| compound | space group | system | functional | remark | result |
|---|---|---|---|---|---|
| CuMg₂AlSe₄ | No. 121 | Mg antisite on the Al site (Mg_Al) | r2SCAN with HSE06 band edges | further charges may be stable | unpaired electrons (charge 0) 1; unpaired electrons (charge -1) 0.00 |
| CuTiPSe₅ | No. 2 | Cu-site vacancy (V_Cu), site multiplicity 2, Wyckoff letter i, coordinates 0.04, 0.35, 0.37 | r2SCAN+rVV10 with HSE06 band edges | further charges may be stable | unpaired electrons (charge 0) 1; unpaired electrons (charge -1) 0.00 |
| disilicon dinitride oxide | No. 36 | substitutional Nb impurity at the Si site (Nb_Si) | r2SCAN with HSE06 band edges | - | unpaired electrons (charge +1) 0.00; unpaired electrons (charge 0) 1; unpaired electrons (charge -1) 2; unpaired electrons (charge -2) 1; unpaired electrons (charge -3) 0.00 |
| CaY2O4 | Cmcm | O vacancy, site 4c at 0 0.47 0.25 | r2SCAN with HSE06 band edges | further charges may be stable | unpaired electrons (charge +2) 0.00; unpaired electrons (charge +1) 1; unpaired electrons (charge 0) 0.00 |
| ordered Zr₀.₅Ti₀.₅O₂ | No. 13 | substitutional Al impurity at the Ti site (Al_Ti) | r2SCAN with HSE06 band edges | - | unpaired electrons (charge +1) 0.00; unpaired electrons (charge 0) 1; unpaired electrons (charge -1) 0.00 |
| SrLaAgSe₂S | No. 63 | substitutional Li impurity at the Sr site (Li_Sr) | r2SCAN+rVV10 with HSE06 band edges | further charges may be stable | unpaired electrons (charge 0) 1; unpaired electrons (charge -1) 0.00 |
| MgCd3S4 | P-43m | Cd vacancy | r2SCAN+rVV10 with HSE06 band edges | further charges may be stable | unpaired electrons (charge +4) 0.00; unpaired electrons (charge +2) 0.00; unpaired electrons (charge -1) 1; unpaired electrons (charge -2) 0.00 |
| SrCuSF | No. 129 | S-site vacancy (V_S) | r2SCAN with HSE06 band edges | - | unpaired electrons (charge +2) 0.00; unpaired electrons (charge 0) 0.00; unpaired electrons (charge -1) 1; unpaired electrons (charge -2) 0.00 |
| Ba₂HfO₄ | No. 139 | Ba-site vacancy (V_Ba) | r2SCAN with HSE06 band edges | - | unpaired electrons (charge -1) 1; unpaired electrons (charge -2) 0.00 |
| PbZrO₄ | No. 88 | Pb-site vacancy (V_Pb) | r2SCAN with HSE06 band edges | - | unpaired electrons (charge +4) 0.00; unpaired electrons (charge +2) 0.00; unpaired electrons (charge +1) 1; unpaired electrons (charge 0) 0.00; unpaired electrons (charge -1) 1; unpaired electrons (charge -2) 0.00 |
| Nb₂MoO₈ | No. 1 | Nb antisite on the Mo site (Nb_Mo) | r2SCAN with HSE06 band edges | - | unpaired electrons (charge +2) 1; unpaired electrons (charge +1) 0.00; unpaired electrons (charge -1) 0.00 |
| TiGeO4 | Cmmm | Cl on O's site, site 4h at 0.2 0 0.5 | r2SCAN with HSE06 band edges | further charges may be stable | unpaired electrons (charge +1) 0.00; unpaired electrons (charge 0) 1 |
| Tm3B5O12 | Pmna | Be on B's site, site 8i at 0.2 0.47 0.15 | r2SCAN with HSE06 band edges | further charges may be stable | unpaired electrons (charge 0) 1; unpaired electrons (charge -1) 0.00 |
| V2O3(SeO3)2 | P21/c | Ti on V's site, site 4e at 0.39 0.13 0.63 | r2SCAN+rVV10 with HSE06 band edges | - | unpaired electrons (charge +2) 1; unpaired electrons (charge +1) 0.00; unpaired electrons (charge 0) 1; unpaired electrons (charge -1) 0.00 |
| ZnTiF6 | R-3 | Zn on Ti's site | r2SCAN with HSE06 band edges | further charges may be stable | unpaired electrons (charge 0) 2; unpaired electrons (charge -1) 1; unpaired electrons (charge -2) 0.00 |
| orpiment (arsenic trisulfide) | - | As-site vacancy (V_As), crystallographic site 4e, x/a = 0.38, y/b = 0.18, z/c = 0.01 | r2SCAN+rVV10 with HSE06 band edges | - | unpaired electrons (charge +1) 0.00; unpaired electrons (charge 0) 1; unpaired electrons (charge -1) 0.00; unpaired electrons (charge -3) 0.00 |
| germanium disulfide | No. 137 | substitutional F impurity at the S site (F_S) | r2SCAN+rVV10 with HSE06 band edges | - | unpaired electrons (charge +1) 0.00; unpaired electrons (charge 0) 1; unpaired electrons (charge -1) 0.00 |
| TiNb₃O₆ | No. 148 | substitutional N impurity at the O site (N_O), 18f (0.03, 0.21, 0.67) | r2SCAN with HSE06 band edges | - | unpaired electrons (charge 0) 1; unpaired electrons (charge -1) 0.00 |
| Y₃ONS₂ | No. 12 | O antisite on the S site (O_S), site multiplicity 4, Wyckoff letter i, coordinates 0.22, 0, 0.15 | r2SCAN with HSE06 band edges | - | unpaired electrons (charge +1) 1; unpaired electrons (charge 0) 0.00 |
| CuAlTeSe | No. 9 | Se-site vacancy (V_Se) | r2SCAN with HSE06 band edges | - | unpaired electrons (charge +2) 0.00; unpaired electrons (charge 0) 0.00; unpaired electrons (charge -1) 1; unpaired electrons (charge -2) 0.00 |
| akimotoite (magnesium metasilicate) | No. 148 | O-site vacancy (V_O) | r2SCAN with HSE06 band edges | - | unpaired electrons (charge +2) 0.00; unpaired electrons (charge +1) 1; unpaired electrons (charge 0) 0.00; unpaired electrons (charge -1) 1; unpaired electrons (charge -2) 0.00 |
| α-zinc sulfate | - | substitutional C impurity at the O site (C_O), Wyckoff position 8d at (0.12, 0.07, 0.33) | r2SCAN with HSE06 band edges | further charges may be stable; By its imaginary polar vibration the perfect crystal would distort at 0 K, and these numbers are for the undistorted form | unpaired electrons (charge +2) 0.00; unpaired electrons (charge +1) 1; unpaired electrons (charge 0) 0.00; unpaired electrons (charge -2) 0.00 |
| MgSiAsP | I212121 | As vacancy | r2SCAN with HSE06 band edges | - | unpaired electrons (charge +3) 0.00; unpaired electrons (charge +2) 1; unpaired electrons (charge +1) 0.00; unpaired electrons (charge 0) 1; unpaired electrons (charge -1) 0.00 |
| ordered Mg₀.₇₅Hg₀.₂₅S | No. 31 | H interstitial (Hᵢ) | r2SCAN with HSE06 band edges | - | unpaired electrons (charge +1) 0.00; unpaired electrons (charge 0) 1; unpaired electrons (charge -1) 0.00 |